DFT results

Calculations on Mg2ScNbO6 (R3) with DFT (r2SCAN) yield a volume of the unit cell (hexagonal axes, Z = 3) of 329.1 Å³. With r²SCAN+rVV10, we obtain for Sr2PbS3 (P-3m1) a volume of the unit cell (6 atoms) of 161.9 Å³. Calculations on La2V5Sb3 (Amm2) with r²SCAN+rVV10 yield a volume of the unit cell of 3686 Å³, a number of atoms in the cell of 160 and a volume per atom of 23.04 Å³. With HSEsol, we obtain for Y8(CN2)3N6 (P-31m) a volume of the unit cell (Z = 1) of 334.2 Å³ and a volume per atom of 14.53 Å³. With DFT-PBEsol, we obtain for Ca4Ni3PtGa2 (Cm) a volume of the unit cell (Z = 2) of 384.5 Å³ and a volume per atom of 19.23 Å³. Calculations on GeSi2 (P6222) with r²SCAN+SOC yield a volume of the unit cell of 145.9 Å³ and a number of formula units Z of 3. Calculations on SiGe (P-6m2) with DFT (r2SCAN) yield a volume of the unit cell of 85.26 Å³, a number of formula units Z of 2 and a volume per atom of 21.32 Å³. With r²SCAN+rVV10, we obtain for CuGa2Se3Br (Cm) a volume of the unit cell of 336.8 Å³ and a number of atoms in the cell of 14. With r²SCAN+U, we obtain for SrMnHf2O6 (Cmcm) a volume of the unit cell (40 atoms) of 509.2 Å³ and a volume per atom of 12.73 Å³. Calculations on NaPd6Au (Fm-3m) with DFT (r2SCAN) yield a volume of the unit cell of 495.0 Å³ and a number of formula units Z of 4. Calculations on ordered Al0.5Ga0.5As (Cm) with DFT (LDA) yield a volume of the unit cell of 536.3 Å³ and a number of atoms in the cell of 24. With r²SCAN+rVV10, we obtain for C16H13BrO4 (P-1) a volume of the unit cell (Z = 2) of 664.4 Å³ and a volume per atom of 9.770 Å³. Calculations on omeiite (OsAs2) with DFT-PBEsol yield a volume of the unit cell (Z = 2) of 101.4 Å³. With OFR2, we obtain for Ni4TiSi3 (Cmm2) a volume of the unit cell of 186.4 Å³, a number of atoms in the cell of 16 and a volume per atom of 11.65 Å³. Calculations on CeRu2Si2 (I4/mmm) with HSEsol yield a volume of the unit cell (Z = 2) of 169.1 Å³. With MACE-MPA-0+D3(BJ) (machine-learned potential), we obtain for YSb2O4Br (P4/mmm) a volume of the unit cell (8 atoms) of 127.1 Å³. Calculations on ZnAl (Cm) with DFT-PBE yield a volume of the unit cell of 191.1 Å³, a number of atoms in the cell of 12 and a volume per atom of 15.92 Å³. Calculations on matlockite-type BaFCl (P4/nmm) with PET-MAD-S 1.6 (machine-learned potential) yield a volume of the unit cell of 140.7 Å³ and a number of atoms in the cell of 6. With hybrid DFT (HSE06), we obtain for stannite Cu2HgSnSe4 (I-42m) a volume of the unit cell of 398.7 Å³, a number of atoms in the cell of 16 and a volume per atom of 24.92 Å³. Calculations on CdSn3O4 (P4mm) with optB88-vdW yield a volume of the unit cell (8 atoms) of 155.3 Å³. Calculations on BiSbTe3 (C2) with PET-MAD-S 1.6 (machine-learned potential) (remark: doubtful: it relaxed to a cell whose proportions differ from the given one's by over 8%) yield a volume of the unit cell of 748.0 Å³ and a number of formula units Z of 4. With revTPSS, we obtain for Fe2MnGe (Fm-3m) a volume of the unit cell of 178.1 Å³ and a number of formula units Z of 4. Calculations on UNF (P4/nmm) with DFT (r2SCAN) yield a volume of the unit cell (6 atoms) of 88.26 Å³. Calculations on EuCd2P2 (P-3m1) with rVV10 yield a volume of the unit cell (5 atoms) of 118.1 Å³. With DFT (r2SCAN), we obtain for zinc-blende molybdenum mononitride a volume of the unit cell of 99.50 Å³ and a number of formula units Z of 4. With DFT (r2SCAN), we obtain for fluorite-type stannic oxide a volume of the unit cell (12 atoms) of 130.7 Å³ and a volume per atom of 10.89 Å³. Calculations on ordered Ge0.5Si2.5N4 (Pm) with DFT-PBEsol yield a volume of the unit cell of 150.8 Å³ and a number of atoms in the cell of 14. Calculations on NbVO5 (P21/m) with HSE06+D3 yield a volume of the unit cell (14 atoms) of 172.4 Å³ and a volume per atom of 12.32 Å³. With PET-OMat-S (machine-learned potential), we obtain for W2MoCrC4 (P-62m) a volume of the unit cell of 241.0 Å³ and a number of atoms in the cell of 24. Calculations on RbAuSe (Cmcm) with MACE-MPA-0 (machine-learned potential) yield a volume of the unit cell (12 atoms) of 418.5 Å³ and a volume per atom of 34.88 Å³. With RPBE, we obtain for Rb3Ti3O(PO4)3(P2O7) (Pca21) a volume of the unit cell (Z = 4) of 1854 Å³. With HSEsol, we obtain for LaTaO4 (Pna21) a volume of the unit cell (Z = 8) of 641.3 Å³.